Within DFT-HSE06, monoclinic ReCsO2Cl4 (space group P2_1/c) is found to have a calculated energy gap of 2.7 eV.
Si7C (space group Pm) (at 5 GPa) was studied in GFN1-xTB (tight binding), where its calculated energy gap equals 0.0 eV.